First-principles data

Task: estimate the r2SCAN+rVV10 result for Sr4AsPBr2 (space group P2/m).
Answer: volume of the conventional unit cell 255.4 Å³ and number of formula units Z 1